DFT-r2SCAN run on Ga3Ir4MgCa2 in P-4m2 finished: ε2^inter(3 eV) = 12, ε2^inter(5 eV) = 4.7
DFT-r2SCAN run on In2MgCa in P4/mmm finished: ε2^inter(3 eV) = 13, ε2^inter(5 eV) = 3.2
DFT-r2SCAN run on Y2ScPtGa3Ge2 in Amm2 finished: ε2^inter(3 eV) = 19, ε2^inter(5 eV) = 9.0
DFT-r2SCAN run on Mn5CuS8 in F-43m finished: ε2^inter(0.5 eV) = 40, ε2^inter(0.75 eV) = 9.2, ε2^inter(1 eV) = 4.8, ε2^inter(1.25 eV) = 8.1, ε2^inter(1.5 eV) = 9.8, ε2^inter(2 eV) = 9.3
DFT-r2SCAN run on Pt2NdGe2 in I4/mmm finished: ε2^inter(0.5 eV) = 50, ε2^inter(0.75 eV) = 42, ε2^inter(1 eV) = 27, ε2^inter(1.25 eV) = 17, ε2^inter(1.5 eV) = 15, ε2^inter(2 eV) = 8.3
DFT-r2SCAN run on Ir2Ru3Ca2B4 in Fmmm finished: ε2^inter(3 eV) = 11, ε2^inter(5 eV) = 7.4
DFT-r2SCAN run on Al18V2Mg3 in Fd-3m finished: ε2^inter(3 eV) = 27, ε2^inter(5 eV) = 6.0
DFT-r2SCAN run on SrCaMgAl in F-43m finished: ε2^inter(0.5 eV) = 71, ε2^inter(0.75 eV) = 30, ε2^inter(1 eV) = 16, ε2^inter(1.25 eV) = 11, ε2^inter(1.5 eV) = 16, ε2^inter(2 eV) = 20
DFT-r2SCAN run on InHg2Li8 in R-3m finished: ε2^inter(3 eV) = 7.8, ε2^inter(5 eV) = 3.0
DFT-r2SCAN run on Sc4GaSnN2 in P-6m2 finished: ε2^inter(0.5 eV) = 35, ε2^inter(0.75 eV) = 27, ε2^inter(1 eV) = 27, ε2^inter(1.25 eV) = 31, ε2^inter(1.5 eV) = 18, ε2^inter(2 eV) = 14
DFT-r2SCAN run on Mg5PdZn4 in P4/mmm finished: ε2^inter(3 eV) = 7.2, ε2^inter(5 eV) = 1.8
DFT-r2SCAN run on Rh3Pt5 in P4/mmm finished: ε2^inter(0.5 eV) = 249, ε2^inter(0.75 eV) = 115, ε2^inter(1 eV) = 61, ε2^inter(1.25 eV) = 44, ε2^inter(1.5 eV) = 33, ε2^inter(2 eV) = 25
DFT-r2SCAN run on CoPt2 in P-3m1 finished: ε2^inter(0.5 eV) = 82, ε2^inter(0.75 eV) = 75, ε2^inter(1 eV) = 48, ε2^inter(1.25 eV) = 35, ε2^inter(1.5 eV) = 31, ε2^inter(2 eV) = 24
DFT-r2SCAN run on GaRhMg4 in I4/mcm finished: ε2^inter(0.5 eV) = 40, ε2^inter(0.75 eV) = 42, ε2^inter(1 eV) = 34, ε2^inter(1.25 eV) = 33, ε2^inter(1.5 eV) = 23, ε2^inter(2 eV) = 16
DFT-r2SCAN run on MgCa2Ge2 in P4/mbm finished: ε2^inter(3 eV) = 15, ε2^inter(5 eV) = 5.1
DFT-r2SCAN run on Ti5Sb3S in P63/mcm finished: ε2^inter(3 eV) = 13, ε2^inter(5 eV) = 10